## Hf2Zr2In (space group #139)
DFT (r2SCAN) results
unit cell volume: 226.1 Å³
number of atoms in the cell: 10

## CaMg2Ni3H9 (space group #164)
revPBE results
unit-cell volume (Z = 1): 121.4 Å³
volume per atom: 8.094 Å³